DFT results

[PBE] La2LuAlO6 [R-3]: cell volume (hexagonal axes, 30 atoms) = 387.1 Å³